Computed values

| formula | space group | theory | remark | result |
|---|---|---|---|---|
| Nb3Mo2C | Cmcm | r2SCAN | - | total magnetic moment 0.00 μB per formula unit |
| MnCrF5 | C2/c | r²SCAN+U | - | total spin moment 0.00 μB per formula unit |
| LiCa3OsO6 | R-3c | LDA | in its own antiferromagnetic order | magnetic moment 0.00 μB/formula unit |
| Sc13Ru7IrPt6Si | P1 | r2SCAN | - | total spin moment 0.00 μB/formula unit |
| DyNiAl2 | Cmcm | r2SCAN | 4f moments left out | net moment 0.00 μB/formula unit |
| UCuSn | P6_3/mmc | HSE06 | other calculations of this phase find no net moment | total spin moment 2.81 μB per formula unit |
| silver selenide | Pn-3m | PBE | - | total spin moment 0.00 μB per formula unit |
| Sr2CaGeI2 | C2/m | r²SCAN+rVV10 | - | total spin moment 0.00 μB per formula unit |
| LaCo2Ni2Zn | Ama2 | SCAN | another spin order may be lower | M_tot 3.02 μB per formula unit |
| vanadium antimonide | Cmcm | r²SCAN+rVV10 | - | net magnetic moment 0.00 μB per formula unit |
| MgZrOs2 | Fm-3m | r²SCAN+rVV10 | - | magnetic moment 0.00 μB per formula unit |
| LuYCu2O4 | R-3m | optB86b-vdW | - | magnetic moment per formula unit 0.00 μB |
| antiperovskite La3InO | Pm-3m | r²SCAN+rVV10 | - | net moment per formula unit 0.00 μB |
| Ti4Mn4AlH2 | Cmcm | r2SCAN | the magnetic order is undecided | total spin moment 7.12 μB/formula unit |
| Cs4Zn7Te5O24 | P312 | r²SCAN+rVV10 | - | total spin moment 0.00 μB/formula unit |
| MnTcO4 | I4_1md | r2SCAN | - | total magnetic moment 0.00 μB/formula unit |
| BaHgCdBi2 | Pnma | r2SCAN | - | total spin moment 0.00 μB/formula unit |
| hexagonal iron selenide | - | PBE | other calculations of this phase find no net moment | total magnetization per formula unit 2.36 μB |
| Li2Mn3NbO8 | C2/m | HSE06 | - | total spin moment 4.00 μB/formula unit |
| Ac2TeS2 | P6_3/mmc | r²SCAN+rVV10 | - | net magnetic moment 0.00 μB/formula unit |
| GdPt4Cd2 | I4/mmm | r2SCAN | - | total magnetization per formula unit 7.12 μB |
| CrPtS4 | P2/m | HSE06 | another spin order may be lower | net moment per formula unit 2.67 μB |
| Y4UP5 | Immm | r2SCAN | - | net moment 0.00 μB/formula unit |
| TiAsO3 | Fmm2 | r²SCAN+U+rVV10 | - | magnetic moment 0.00 μB per formula unit |